Task: estimate the GFN1-xTB (tight binding) result for WZrS4 (space group P-3m1) (remark: doubtful: it relaxed to a cell whose proportions differ from the given one's by over 8%).
Answer: unit-cell volume (Z = 2) 229.0 Å³ and volume per atom 19.08 Å³

Q: What does SevenNet-l3i5+D3(BJ) (machine-learned potential) give for rutile hafnium oxide?
A: The conventional cell volume (Z = 2) is 75.37 Å³ and the volume per atom is 12.56 Å³.

Task: estimate the r2SCAN result for ThFe2B2 (space group No. 180).
Answer: volume of the unit cell (Z = 3) 191.1 Å³

Q: What does LDA give for Fe3RuAl8 (space group Immm)?
A: The cell volume (Z = 2) is 300.3 Å³.

Task: estimate the optB86b-vdW result for ordered Bi2Te2.5S0.5 (space group No. 166).
Answer: unit-cell volume (hexagonal axes, 30 atoms) 995.4 Å³

Task: estimate the HSE06 result for MgZn2Te3 (space group Cm).
Answer: unit-cell volume 732.7 Å³, number of atoms in the cell 24 and volume per atom 30.53 Å³

Q: What does r2SCAN give for NaLi2Sn2 (space group I4/mmm)?
A: The unit cell volume (Z = 2) is 214.5 Å³ and the volume per atom is 21.45 Å³.

Q: What does PET-OMat-S+D3(BJ) (machine-learned potential) give for In2Ga6Se7S (space group No. 8)?
A: The volume of the unit cell is 815.0 Å³ and the number of formula units Z is 2.

Task: estimate the PBE result for SrPbTi2O6 (space group No. 225).
Answer: cell volume V (40 atoms) 495.1 Å³ and volume per atom 12.38 Å³

Q: What does PET-OMat-S (machine-learned potential) give for AgAu2Fe4 (space group Cmmm)?
A: The unit cell volume is 209.2 Å³, the number of atoms in the cell is 14 and the volume per atom is 14.94 Å³.

Task: estimate the LDA result for TaVF (space group Cm).
Answer: unit cell volume (Z = 2) 77.44 Å³

Task: estimate the rev-vdW-DF2 result for WMoSe2Te2 (space group P-6m2).
Answer: unit cell volume 137.2 Å³ and number of atoms in the cell 6

Task: estimate the PET-OMat-S (machine-learned potential) result for Al3Ga3Sb4As2 (space group No. 156).
Answer: unit cell volume 335.3 Å³, number of atoms in the cell 12 and volume per atom 27.94 Å³

Q: What does PET-MAD-S 1.6 (machine-learned potential) give for 9R lithium (space group No. 166)?
A: The cell volume (hexagonal axes, 9 atoms) is 189.5 Å³.

Task: estimate the HSE06 result for ordered Mg0.5Zn0.5O (space group No. 33).
Answer: cell volume V (16 atoms) 189.9 Å³

Q: What does r2SCAN give for K2Ag2US4 (space group No. 12)?
A: The unit-cell volume is 436.3 Å³ and the number of formula units Z is 2.